Calculated properties

With r2SCAN+rVV10, we obtain for InGa$_3$Se$_6$ (indium gallium selenide) [Cmc2$_1$, orthorhombic] a magnetic moment of 0.00 μB per formula unit.
Calculations on intermetallic YTi$_6$Rh$_3$ [P4/nmm, tetragonal] with DFT (r2SCAN) yield a magnetic moment of 0.00 μB per formula unit.
Calculations on intermetallic Mn$_2$CuZn [P4/mmm, tetragonal] with DFT (PBE) (remark: not the ground state) yield a magnetic moment of 6.72 μB per formula unit.
With DFT (r2SCAN), we obtain for Si51Se [R3] a magnetic moment of 0.00 μB per formula unit.
Calculations on Tl$_2$Mn(SeO$_3$)$_2$ [R-3m, rhombohedral] with DFT (r2SCAN) yield a magnetic moment of 0.00 μB per formula unit.
With DFT (r2SCAN), we obtain for intermetallic RuRhNiAl [F-43m, cubic] (remark: another spin order may be lower) a magnetic moment of 2.02 μB per formula unit.
Calculations on Sr2MgTaO5F [Cm] with DFT (r2SCAN) yield a magnetic moment of 0.00 μB per formula unit.
With r2SCAN+U, we obtain for RbLiCu$_2$(SO$_4$)$_2$(OH)·H$_2$O [Cm, monoclinic] a magnetic moment of 1.00 μB per formula unit.
Calculations on intermetallic PtNi$_2$Fe$_3$ [P3m1, trigonal] with DFT (r2SCAN) (remark: another spin order may be lower) yield a magnetic moment of 10.55 μB per formula unit.
Calculations on Hf3Co2Cu2Sb4 [Cmm2] with DFT (r2SCAN) yield a magnetic moment of 0.00 μB per formula unit.
Calculations on Sr$_4$N$_2$HCl [R-3m, rhombohedral] with r2SCAN+rVV10 yield a magnetic moment of 0.00 μB per formula unit.
With r2SCAN+rVV10, we obtain for Hg(IO$_3$)$_2$ [P2$_1$/c, monoclinic] a magnetic moment of 0.00 μB per formula unit.
Calculations on intermetallic TiCoSn [F-43m, cubic] with DFT (r2SCAN) yield a magnetic moment of 0.00 μB per formula unit.
With DFT (r2SCAN), we obtain for Y$_{10}$Sn$_4$C$_3$ (yttrium tin carbide) [I4/mmm, tetragonal] a magnetic moment of 0.00 μB per formula unit.
With DFT (r2SCAN), we obtain for intermetallic Zr$_3$Co$_2$Rh [Cmmm, orthorhombic] a magnetic moment of 2.68 μB per formula unit.
Calculations on La$_2$Al$_2$Ge$_3$ (lanthanum aluminum germanide) [C2/m, monoclinic] with DFT (r2SCAN) yield a magnetic moment of 0.00 μB per formula unit.